First-principles data

Within DFT-r2SCAN, Na12Ce7O19(O2) (P1) is found to have a volume of the unit cell of 577.6 Å³, a number of formula units Z of 1 and a volume per atom of 14.44 Å³.

Within DFT-r2SCAN, V-phase Sc<sub>2</sub>AlSi<sub>2</sub> is found to have a volume of the unit cell of 173.3 Å³ and a number of formula units Z of 2.